hexagonal Pt2Fe (space group No. 189) was studied in r2SCAN, where its bulk modulus equals 232 GPa. Within EAM (force field), Co3Ag4Cu (space group P2/m) is found to have a bulk modulus of 141 GPa.